DFT results

When Cd₂Mn₃O₈ in C2/m (temperature: 300, mass of: Cd, mass: 300.0) is calculated with Boltzmann equation in r²SCAN+U, with Cd's mass set to 300 (remark: without scattering by spins), the r2SCAN+U Boltzmann-transport lattice thermal conductivity κ_lat at 300 K, averaged over x, y and z, with the mass of one element artificially changed is 8.33 W m-1 K-1, the phonon thermal conductivity κ_ph in the best heat-conducting direction at 300 K with the mass of one atomic species altered (Boltzmann transport, r2SCAN with a Hubbard U correction) is 9.97 W m-1 K-1, the lattice thermal conductivity along the least conductive direction at 300 K (BTE, r2SCAN+U, atomic mass of one element modified) is 7.11 W m-1 K-1, the max/min anisotropy of κ_lat at 300 K from the r2SCAN+U phonon BTE with mass substitution on one element is 1.40, the average isotopically pure lattice thermal conductivity at 300 K (BTE, r2SCAN+U, atomic mass of one element modified) is 8.48 W m-1 K-1 and the a-axis lattice thermal conductivity at 300 K (BTE, r2SCAN+U, atomic mass of one element modified) is 7.56 W m-1 K-1.